Computed values

Hf3GeO8 in I-42m / PBEsol / conventional cell volume 257.4 Å³ / number of formula units Z 2 / volume per atom 10.73 Å³
MgCdZnSe3 in P3m1 / r2SCAN / volume of the conventional unit cell (Z = 1) 155.5 Å³ / volume per atom 25.92 Å³
cristobalite-type BPO4 in I-4 / PBEsol / unit cell volume 127.8 Å³ / number of formula units Z 2
Mo4GaC2As in P-6m2 / PBEsol / unit cell volume 104.7 Å³ / number of atoms in the cell 8
CaPd2Ge2 in I4/mmm / PBEsol / unit cell volume 183.9 Å³ / number of atoms in the cell 10
AuCuGa2O4 in P-6m2 / HSE06 / unit cell volume (8 atoms) 92.14 Å³
PuCo2 in Fd-3m / PET-OMat-S (machine-learned potential) / volume of the conventional unit cell (Z = 8) 326.5 Å³
Ca2Ni3Cu4 in Fmmm / r2SCAN / unit-cell volume 526.3 Å³ / number of formula units Z 4 / volume per atom 14.62 Å³
VNbCN in Pmm2 / PBE / cell volume 40.97 Å³ / number of atoms in the cell 4 / volume per atom 10.24 Å³
Ta2Mo3C2N3 in P3m1 / r2SCAN / unit-cell volume 105.1 Å³ / number of atoms in the cell 10
LaNdO3 in R3c / r2SCAN / unit cell volume (hexagonal axes, Z = 6) 513.9 Å³
Mn5SiB2 in I4/mcm / r2SCAN / conventional cell volume (Z = 4) 324.2 Å³ / volume per atom 10.13 Å³
Ti3Al in P6_3/mmc / PET-OMAD-S (machine-learned potential) / volume of the conventional unit cell 129.1 Å³ / number of atoms in the cell 8
AgAl in Pmmn / PBE+rVV10L / unit cell volume (Z = 2) 66.38 Å³
Sc2N4Te in Fd-3m / r2SCAN / cell volume V 702.8 Å³ / number of formula units Z 8
Li2AgZnF6 in P1 / r2SCAN / volume of the conventional unit cell 112.9 Å³ / number of formula units Z 1 / volume per atom 11.29 Å³
Hf5NbIn2 in I4/mmm / r2SCAN / unit cell volume 345.8 Å³ / number of atoms in the cell 16
LaTaO4 in Cmmm / SevenNet-0 (machine-learned potential) / unit cell volume 181.5 Å³ / number of atoms in the cell 12 / volume per atom 15.13 Å³
Nb2VN3 in P-6m2 / PBEsol / unit cell volume 119.2 Å³ / number of atoms in the cell 12
Cu6AlAg in Cmmm / PBEsol (remark: doubtful: it relaxed to a cell whose proportions differ from the given one's by over 8%) / unit cell volume 198.6 Å³ / number of atoms in the cell 16
SrNi2Cd in R-3m / LDA / unit cell volume (hexagonal axes) 240.8 Å³ / number of atoms in the cell 12
Na2H2I3Br in Fmm2 / MS1 / volume of the unit cell 951.0 Å³ / number of formula units Z 4
SiGe in I-4m2 / GFN1-xTB (tight binding) / cell volume V 71.54 Å³ / number of formula units Z 2
Sr2PdGe in Amm2 / r2SCAN+rVV10 / unit-cell volume (8 atoms) 228.1 Å³ / volume per atom 28.51 Å³
SiO2 in P2_1 / MACE-MPA-0 (machine-learned potential) / unit cell volume (12 atoms) 189.6 Å³
Ge2Si in Cmc2_1 / HSE06 / cell volume 523.4 Å³ / number of atoms in the cell 24
Mn2Cl5 in P2_1 / r2SCAN+U+rVV10 / conventional cell volume 319.1 Å³ / number of formula units Z 2
NbMoN2 in P6_3/mmc / r2SCAN / volume of the conventional unit cell (8 atoms) 83.53 Å³ / volume per atom 10.44 Å³
RhPtCuAl3 in Pmmm / PET-OMAD-S (machine-learned potential) / volume of the conventional unit cell (6 atoms) 95.39 Å³
BaCaAg4S4 in C2/m / LDA / conventional cell volume 415.9 Å³ / number of formula units Z 2
Gd6As2P3Te in C2/m / MACE-MPA-0 (machine-learned potential) / unit cell volume (24 atoms) 608.0 Å³
CaRu2SiP in I4mm / PET-OMat-S (machine-learned potential) / volume of the unit cell 165.5 Å³ / number of atoms in the cell 10